DFT results

r²SCAN predicts that ZrTiCoSi2 [No. 119] has a formation energy of -0.61 eV per atom.
r²SCAN predicts that Ba2PbOsO6 [No. 2] has a field gradient Vzz (Ba) of -5.06 ×10²¹ V/m², a field gradient's asymmetry (Ba) of 0.93, a quadrupole coupling size (Ba) of 28.8 MHz, a highest NQR line (Ba) of 16.4 MHz and a field gradient Vzz (Pb) of 2.58 ×10²¹ V/m².
r²SCAN gives Tb5DyN6 [No. 12] a mean Bader charge (Tb) of 1.88 e, a mean Bader charge (Dy) of 1.89 e and a mean Bader charge (N) of -1.88 e.
r2SCAN+rVV10 predicts that Rb4Au6S5 [No. 190] has a bulk over shear modulus of 2.66, a longitudinal sound speed of 2.26 km/s, a transverse sound speed of 1.13 km/s, a mean sound speed of 1.27 km/s, a Debye temperature of 125 K and a minimum lattice thermal conductivity of 0.27 W/(m K).
r2SCAN+SOC predicts that LiTlThCl6 [No. 163] has a valence spin splitting of 0.00 meV, a valence spin splitting coefficient α of 0.00 eV Å, a conduction spin splitting of 0.00 meV and a conduction spin splitting coefficient α of 0.00 eV Å.
PBEsol+D3 gives InPS3Se [P1] a hole mass (harmonic mean over directions) of 0.787 m_e.
r2SCAN+rVV10 gives SrLa2Se4 [Fd-3m] a shear modulus of 7.7 GPa, a Young's modulus of 21.8 GPa, a Poisson ratio of 0.42, a density of 4.53 g/cm³, a hydrostatic bulk modulus of 45.0 GPa and a universal anisotropy index of 4.3.
r2SCAN+rVV10 predicts that C25H34O3 [No. 1] has a shear modulus of 5.6 GPa, a Young's modulus of 14.5 GPa, a Poisson ratio of 0.28, a density of 1.24 g/cm³, a hydrostatic bulk modulus of 10.5 GPa and a universal anisotropy index of 1.5.
r2SCAN+U predicts that Li2InCrO4 [No. 119] has a volume of 9.8 Å³ per atom.
r²SCAN predicts that antiperovskite Sc3AlC [No. 221] has a permittivity at 633 nm (ε1) of 13 and a permittivity at 633 nm (ε2) of 11.
HSE06 gives ScHfZr2N4 [P2/m] a density of states within about 0.4 eV of the Fermi level of 0.235 states/eV per atom.
r2SCAN+rVV10 predicts that C8H17N3O4 [No. 4] has a volume of 8.3 Å³ per atom.
MGGAC gives C6H8N3O5Re [No. 2] (remark: doubtful) a hole mass (harmonic mean over directions) of 6.193 m_e.
r²SCAN predicts that Cd4OF6 [P42/nmc] has a rms displacement at 298 K (Cd, c) of 0.087 Å, a rms displacement at 298 K (Cd, perpendicular to c) of 0.089 Å, a rms displacement at 298 K (O, c) of 0.095 Å, a rms displacement at 298 K (O, perpendicular to c) of 0.085 Å, a rms displacement at 298 K (F, c) of 0.103 Å and a rms displacement at 298 K (F, perpendicular to c) of 0.108 Å.
r²SCAN gives TaRhIrCu [No. 216] a states at the Fermi level of 0.16 per eV per atom.
r2SCAN+rVV10 gives PtTe(0001) (R-3m) on top of HfO2(10-1) (P2_1/c) (remark: this method failed a lab check: work of separation) a work of separation of 0.50 J/m².
r²SCAN gives Sr2AuSn3 [No. 8] a mean interband ε2 from 800 to 2500 nm of 35.
r²SCAN gives LaNiRhGaSn [No. 129] an electrons per atom (filled shells, La 5d) of 2.1, a band centre from the Fermi level (filled shells, La 5d) of -2.44 eV, an electrons per atom (filled shells, La 4f) of 0.2, a band centre from the Fermi level (filled shells, La 4f) of -1.69 eV, an electrons per atom (filled shells, Ni 3d) of 8.9 and a band centre from the Fermi level (filled shells, Ni 3d) of -1.66 eV.
r2SCAN+U predicts that CoCrWO6 [P42nm] has a rms displacement along one axis at 298 K (Co) of 0.050 Å, a rms displacement along one axis at 298 K (Cr) of 0.053 Å, a rms displacement along one axis at 298 K (W) of 0.049 Å and a rms displacement along one axis at 298 K (O) of 0.066 Å.
r²SCAN gives Ni4AgZn5 [P4/mmm] a wavelength (dip in reflectance) of 400 nm and a reflectance (dip in reflectance) of 35 %.
r²SCAN predicts that a neutral scandium monovacancy in Sc2Se3 [No. 70] (Wyckoff position 16g (0.12, 0.12, 0.04), Sc-rich limit) has a unrelaxed formation energy of 7.95 eV.
r²SCAN predicts that DyCuPb [No. 186] has an interband ε2 (3 eV) of 13 and an interband ε2 (5 eV) of 9.7.
r²SCAN gives AuAgF6 [No. 149] a volume of 14.7 Å³ per atom.
r²SCAN gives CrON [No. 12] (T = 600 K) a cubic forces at classical thermal displacements percent of harmonic of 19, a four phonon percent of heat carrying phonons scattering of 5 and a tunnelling percent of conductivity of 3.